Simulation summary

## ScNaF4 in P4/mmm
WC results
unit cell volume: 69.29 Å³
number of atoms in the cell: 6

## HfO₈Sn₃ in Cmmm
GGA-PBEsol results
unit cell volume: 294.5 Å³
number of formula units Z: 2

## Ag₂BaSn in R3̄m
MS-PBEl results
unit cell volume (hexagonal axes, 12 atoms): 345.5 Å³

## AlCo₃CuW in I4/mmm
HSE06 results
remark: doubtful: it relaxed to a cell whose proportions differ from the given one's by over 8%
cell volume V: 312.1 Å³
number of atoms in the cell: 24

## As₂InKZn in I4̄m2
HSEsol results
unit cell volume: 255.0 Å³
number of atoms in the cell: 10

## Bi₂O₆S in Ccce
r²SCAN results
unit cell volume (Z = 4): 479.1 Å³

## AuCs₅O₂Te in P4/mmm
SevenNet-l3i5+D3(BJ) (machine-learned potential) results
volume of the conventional unit cell (Z = 1): 348.5 Å³

## Sc3WHf3N8 in R-3m
MACE-MPA-0 (machine-learned potential) results
unit cell volume (hexagonal axes): 534.5 Å³
number of atoms in the cell: 45
volume per atom: 11.88 Å³

## 2H-copper scandium oxide
GGA-PBEsol results
unit cell volume (Z = 2): 100.7 Å³

## HfInSeS in R3m
r2SCAN-L results
cell volume V (hexagonal axes): 300.1 Å³
number of atoms in the cell: 12

## Al₃BSb₄ in P4̄3m
GGA-PBE results
volume of the unit cell (8 atoms): 215.6 Å³
volume per atom: 26.95 Å³

## F₅InMg in C2/c
r²SCAN results
cell volume V (Z = 4): 399.3 Å³